Within r2SCAN meta-GGA, Cr₃MnGa₂ in P4mm is found to have a unit-cell volume of 84.00 Å³, a number of formula units Z of 1 and a volume per atom of 14.00 Å³.

Within r2SCAN meta-GGA, HfNb₆Pt in P4mm is found to have a unit cell volume of 144.4 Å³ and a number of atoms in the cell of 8.